compound	space group	system	measured	theory	calculated E_g^dir [eV]
ilmenite CdSnO₃	R3̄, #148	+1.5% uniaxial strain along [11-20], other dimensions held	unstrained CdSnO3 (ilmenite, R-3): band gap 3.07 eV	evGW0@r2SCAN	2.629
Li2Mg2TlGaO6	C2	-	-	DFT-r2SCAN	2.633